DFT results

According to r2SCAN, HfO2: the (−111) surface of monoclinic HfO2 with 1 Cl, 1 O and 3 H added, structure 30ae34 has an energy from the start of 0.10 eV.
At the r2SCAN level, the defect formed by adding 1 C and 2 H to silicon (geometry 434165) shows an energy from the start of -0.73 eV.
According to PBEsol, Al2O3: α-Al2O3 with 1 Ga and 1 O added, and 1 Al removed, structure 11329f has an energy from the start of 0.10 eV.
At the PBEsol level, InP: the InP(110) surface with 1 Cl, 1 S and 2 H added, structure 92be85 shows an energy from the start of -0.47 eV.